Within MACE-MPA-0 (machine-learned potential), Bi2TiAlO6 [I4/m] is found to have a volume of the conventional unit cell (Z = 2) of 232.6 Å³.

Cs2ScInF6 [Fm-3m, no. 225] was studied in PBE, where its cell volume (Z = 4) equals 847.2 Å³ and its volume per atom equals 21.18 Å³.

InGeSb2 [R-3m] was studied in LAK, where its unit cell volume (hexagonal axes, Z = 3) equals 337.1 Å³ and its volume per atom equals 28.09 Å³.

AgPSe [Pnma] was studied in r2SCAN, where its unit-cell volume equals 272.6 Å³ and its number of formula units Z equals 4.

Within PBEsol, Ti3InAl2 [P4/mmm] is found to have a cell volume V (Z = 1) of 99.89 Å³ and a volume per atom of 16.65 Å³.

Ti2MnIr2PdAl2 [P-4m2] was studied in PET-OMat-S (machine-learned potential), where its unit cell volume (8 atoms) equals 112.9 Å³.

Within r2SCAN, Rh4Zr3Te4 [P-43m, no. 215] is found to have a cell volume (Z = 1) of 248.8 Å³.

CoNi3 [C2/m, no. 12] was studied in r2SCAN, where its volume of the unit cell (8 atoms) equals 84.36 Å³.

YPd2AlGa2 [P-3m1, no. 164] was studied in r2SCAN, where its unit cell volume equals 106.5 Å³ and its number of formula units Z equals 1.

Within r2SCAN, LiPd2Cu9 [P-3m1, no. 164] is found to have a conventional cell volume (Z = 1) of 146.1 Å³.

Li3NiFe3O8 [R-3m] was studied in r²SCAN+U, where its conventional cell volume (hexagonal axes, Z = 3) equals 427.5 Å³ and its volume per atom equals 9.500 Å³.

Within PET-OMAD-S (machine-learned potential), IrCuZnGa [I-4m2, no. 119] is found to have a unit cell volume (8 atoms) of 105.4 Å³.

Within r2SCAN, Zr3Ge3N8 [R-3m, no. 166] is found to have a unit cell volume (hexagonal axes) of 498.7 Å³ and a number of atoms in the cell of 42.

NaCsSe [P4/nmm, no. 129] was studied in revPBE, where its cell volume V (6 atoms) equals 262.5 Å³ and its volume per atom equals 43.75 Å³.

rock-salt ZrN [Fm-3m, no. 225] was studied in revPBE+D3, where its unit cell volume equals 93.76 Å³ and its number of formula units Z equals 4.

MnFe4SiB2 [C2/m, no. 12] was studied in r2SCAN, where its cell volume (Z = 4) equals 318.7 Å³.